With SCAN+rVV10, we obtain for ordered RbBa$_{0.5}$Sr$_{0.5}$Sb (space group P-4m2) an atomic volume of 46.7 Å³/atom.

With r²SCANh, we obtain for AlSb3O6 (space group Cmc21) a high-frequency relative permittivity of 4.18, a lowest Γ-point optical vibrational wavenumber of -112 1/cm and a highest Γ-point phonon frequency including LO–TO splitting of 877 1/cm.

Calculations on barium silver plutonium sulfide (BaAgPuS$_{3}$) (space group Cmcm) with r²SCAN+rVV10 shifted to the HSE06 gap yield a theoretical onset–gap separation (E$_{onset}$ − E$_{gap}$) of 0.26 eV, a direct-transition absorption onset at α = 10 × 10⁴ cm⁻¹ of 2.21 eV, a direct absorption coefficient at 589 nm of 3.6 per μm and an ideal solar cell efficiency η (thickness L = 0.5 μm, direct absorption) of 20.9 %.

Calculations on TiSnGe₂Se₆ (space group #146) with an optimally tuned hybrid with spin-orbit coupling yield a theoretical electronic band gap of 1.02 eV.

With r2SCAN, we obtain for the (110) intermetallic VPd$_{2}$ surface (space group Immm) (terminated by VPd$_{2}$ over VPd$_{2}$) an E$_{surf}$ of 1.78 J m-2.

Calculations on barium rhodium phosphide (Ba$_{6}$Rh$_{2}$P) (space group C2/m) with r²SCAN+rVV10 yield a minimum barium–rhodium bond distance d$_{min}$ of 2.97 Å and a minimum barium–phosphorus bond distance d$_{min}$ of 3.28 Å.

With r2SCAN, we obtain for the (11-20) intermetallic Sr$_{3}$Ni$_{3}$Ga$_{4}$ surface (space group R3m) (slab thickness = 10.3 Å) an average DOS within approximately ±0.2 eV of the Fermi level of 0.693 states/eV per atom.

With HSE06, we obtain for silver nickel rhodium fluoride (AgNiRhF$_{6}$) (space group P4$_{2}$nm) a maximum magnitude of the atomic-sphere moment μ(Ni) of 1.77 Bohr magnetons.

With HSE06, we obtain for Cl$_{\mathrm{O}}$ in titanium-oxygen glass (33.3 at.% Ti and 66.7 at.% O) (site-averaged) (remark: this method missed its lab check; a learned potential made the glass; only 3 of 6 sites gave a value) a vertical charge transition level above the VBM, charge -1 to 0 of 2.67 eV and a vertical charge transition level below the CBM, charge -1 to 0 of 1.57 eV.

Calculations on magnesium manganese silicide (MgMnSi) (space group P4/nmm) with PET-OMat-S (machine-learned potential) yield a C$_{44}$ of 50.11 GPa, a ν (Hill average) of 0.263, a speed of sound (longitudinal, polycrystalline) of 6.441 km/s, a polycrystalline transverse sound velocity of 3.653 km/s and an elastic Debye temperature θ$_{D}$ of 485.0 K.

With r2SCAN, we obtain for α-bismuth octaborate a ΔE(VB1–VB2) of 0.00 eV.

Calculations on ZnRb$_{2}$Ge$_{2}$O$_{6}$ (space group C222$_{1}$) with r2SCAN yield a minimum germanium–oxygen bond distance d$_{min}$ of 1.73 Å, a minimum zinc–oxygen bond distance d$_{min}$ of 1.95 Å and a minimum rubidium–oxygen bond distance d$_{min}$ of 2.87 Å.

With r²SCAN+U, we obtain for the (100) BaMnP$_{2}$O$_{8}$ surface (space group C2/m) an E$_{surf}$ of 0.91 J m-2.

Calculations on Ca$_{7}$Sb$_{3}$O$_{2}$ (space group Cmmm) with vdW-DF-cx yield a magnetization M of 0.00 Bohr magnetons per atom.

With r2SCAN, we obtain for RuP$_{3}$O$_{9}$ (space group C2/c) an atomic volume of 12.5 Å³/atom.

Calculations on intermetallic V$_{4}$Fe$_{3}$Ru (space group P4/mmm) with r2SCAN yield an atomic volume of 12.7 Å³/atom.

Calculations on CuAl2CrTi2S8 (space group Cm) with r2SCAN yield a largest local spin moment inside an integration sphere of 2.63 Bohr magnetons.

With r²SCAN+rVV10, we obtain for Cd$_{2}$HgY$_{3}$Cs$_{3}$Se$_{9}$ (space group Cmcm) a magnetization M of 0.00 Bohr magnetons per atom.

With r2SCAN, we obtain for Cu4HfSe4 (space group I-42m) a ratio of bulk modulus to shear modulus of 2.11, a v$_{l}$ of 4.02 km/s, a shear wave velocity of 2.17 km/s, a Debye velocity of 2.42 km/s, a Debye temperature T$_{D}$ of 263 K and a minimum lattice thermal conductivity of 0.62 W m-1 K-1.

With HSE06, we obtain for AgBF$_{5}$ (space group C2/c) a theoretical electronic band gap of 2.97 eV.

Calculations on the (110) intermetallic Cu$_{5}$Al$_{4}$ surface (space group I4/mmm) (slab thickness = 16.7 Å) with r2SCAN yield an E$_{surf}$ of 1.50 J m-2.

With r²SCAN+rVV10, we obtain for Ag(001) on SnO$_{2}$(100) (remark: this method failed a lab check: a work of adhesion's change between two substrates) an interfacial work of separation of 0.990 J m-2, a work of adhesion (capped at twice the metal surface energy) of 0.989 J m-2 and a wetting angle of 104 degrees.

Calculations on Ni$_{11}$Ge$_{2}$O$_{16}$ (space group P-1) with r²SCAN+U (remark: the magnetic order is undecided) yield a site magnetic moment (max.) of 1.70 Bohr magnetons, a magnetization of 0.50 T and an E(lowest non-FM order) − E(FM) of -38 meV per magnetic atom.

Calculations on Zr2PtNiGe2 (space group P-4m2) with r2SCAN yield a crystallographic density D$_{x}$ of 8.849 g/cm³, an average nearest-neighbour interatomic distance of 2.574 Å, an a-axis length of 4.241 Å, a unit-cell parameter c of 6.068 Å and a Zr-site bond length averaged over the 10 nearest neighbours of 2.850 Å.

With r2SCAN, we obtain for HgCu$_{2}$GeSe$_{3}$S (space group Cm) (at T = 300 K) a frequency at 50% cumulative lattice thermal conductivity of 22 1/cm and a frequency at 90% cumulative lattice thermal conductivity of 79 1/cm.

With r2SCAN, we obtain for intermetallic CrPt$_{5}$ (space group P-62m) a density of electronic states at ε$_{F}$ of 1.19 per eV per atom.

Calculations on a statistically disordered mixed crystal of CdMgSe (Cd content 11.4%) (space group P6$_{3}$mc) with HSE06 yield a theoretical SOC-corrected band gap of 3.26 eV and a theoretical band gap bowing parameter of 0.86 eV.

With r2SCAN, we obtain for the (010) surface of ErScNi (space group Pmc21) (another cut, no spin) an E$_{vac}$ − E$_{F}$ of 2.75 eV.

With r²SCAN+U+rVV10, we obtain for thallium silver manganese chloride (Tl$_{2}$AgMnCl$_{6}$) (space group I4/m) a principal EFG component V$_{zz}$ at the Tl site of -3.22 ×10²¹ V/m² and a thallium electric field gradient (EFG) asymmetry parameter of 0.01.

Calculations on Pt$_{\mathrm{Ge}}$ (6-fold site) in Ge$_{3}$N$_{4}$ (germanium nitride) (space group I4$_{1}$/amd) (1 of 12 replaced) with optPBE-vdW (remark: doubtful: it includes the strain energy of another functional's geometry) yield a ΔE$_{sub}$ of 1.22 eV.

With r²SCAN+rVV10 with HSE06 band edges, we obtain for Vac$_{\mathrm{O}}$ in C$_{22}$H$_{24}$N$_{4}$O$_{4}$Zn (space group P-1) (2i site, fractional coordinates 0.12, 0.82, 0.14, in equilibrium with the competing phases the host would decompose into) (remark: further charges may be stable) a defect formation energy at mid-gap of 1.44 eV.

Calculations on InGaSb$_{2}$(001) [zincblende (100)] grown on CaCd$_{2}$Sb$_{2}$(10-11) with r²SCAN+rVV10 yield an interfacial work of separation of 0.642 J m-2, a shortest distance across the interface of 2.84 Å and an interface dipole Δ of 0.302 eV.